Computed values

Formula	Symmetry	System	Functional	Remark	Result
AcPtBr	P-3m1	-	HSE06	-	theoretical E_gap 1.10 eV
cubic AlPtRhRu	No. 216	-	HSEsol	doubtful: the average over energy may be far from the value at the Fermi level itself, and can even change the other way	density of states within about 0.2 eV of the Fermi energy 1.108 states/eV per atom
tetragonal thulium oxyiodide	No. 129	self-trapped hole polaron	r2SCAN+rVV10	-	trapping energy 0.25 eV; energy level above the valence band maximum 0.83 eV; lattice deformation energy 0.58 eV
hexagonal HgMg3	No. 194	-	r2SCAN	-	unscreened plasma frequency 4.59 eV; rms Fermi velocity ⟨v_F²⟩^(1/2) 8.10 ×10⁵ m/s; interconnect figure of merit ρλ 20.3 ×10⁻¹⁶ Ω m²; plasma frequency along the direction where it is lowest 3.92 eV; max. plasma freq. 4.89 eV; ρλ along the most favorable axis 17.9 ×10⁻¹⁶ Ω m²
Ba3Ti3O8	Cmcm	-	r2SCAN	-	net magnetic moment μ 0.14 μB per atom
Pb2CdO2Br2	C2/m	at 600 K	r2SCAN+rVV10	-	ω at 50% κ_ph accumulation (100 nm grains) 39 cm-1; ω at 90% κ_ph accumulation (100 nm grains) 283 cm-1
MgZn3O4	Cm	-	r2SCAN	-	average vibrational frequency of the magnesium atoms 359 cm-1; average vibrational frequency of the zinc atoms 185 cm-1; average vibrational frequency of the oxygen atoms 451 cm-1
monoclinic I2O8Pu	No. 14	-	r2SCAN+rVV10	-	magnetic moment at the Pu site 1.65 Bohr magnetons
cubic Cl6NpRb2	No. 225	-	r2SCAN+U	-	volume 31.7 Å³/atom
rhombohedral CSi3	No. 160	pressure: 10 GPa	GFN1-xTB (tight binding)	-	volume 15.1 Å³/atom
C2/m MgV2O6(10-1) on P42/nmc ZrO2(001)	-	-	r2SCAN+rVV10	-	work of interfacial separation 1.20 J/m^2; minimum distance across the interface d_min 1.97 Å; dipole-induced potential shift at the interface -0.16 eV
tetragonal strontium magnesium tungstate	No. 87	Mg vacancy	r2SCAN with HSE06 band edges	further charges may be stable	unpaired electron number in the q = +4 state 0.00; unpaired electron number in the q = +3 state 1; unpaired electron number in the q = +2 state 0.00; unpaired electron number in the q = -2 state 0.00
orthorhombic MnO8Rh2W	No. 65	under biaxial strain of -3.6% in the (100) plane	PBEsol	-	net magnetic moment μ 0.21 μB per atom
Cr0.125Hf0.875O2	No. 14	random-alloy phase	r2SCAN	-	density ρ 9.51 g/cc
orthorhombic Fe6ScTi5	No. 71	-	r2SCAN	-	unscreened plasma energy of the conduction electrons 4.05 eV; lowest principal unscreened plasma frequency 3.82 eV; energy of the lowest-lying plasmon 10.22 eV; total solar absorptance of an opaque surface 45 %; fraction of daylight transmitted by a 10-nm-thick film 11 %; spectral width of the hyperbolic regime 0.00 eV
rhombohedral YC3O6H3	No. 160	-	vdW-DF-cx	-	volume 9.3 Å³/atom